DFT results

ordered Ga0.75Al0.25As0.75Sb0.25 (space group No. 160), sheared by +2.4% between the [0001] and [1-100] axes; HSE; theoretical Eg (direct) 0.669 eV; E_strain 1.678 meV per atom; shear stress component 0.923 GPa
ordered HgBeSe0.5Te1.5 (space group No. 156), +2.4% biaxial strain parallel to (10-10), zero out-of-plane strain; HSEsol; theoretical Eg (direct) 0.175 eV